C₁₅H₁₄N₂O₃ (space group C2/c) by r2SCAN+rVV10 => energy above the convex hull 224 meV atom⁻¹, E_coh 5.06 eV per atom, density 1.41 g/cm3
MgCd₄Te₅ (space group R3m), under uniaxial strain of +0.75% in the [11̄00] direction by SG4 => mean atomic volume 34.1 Å³ per atom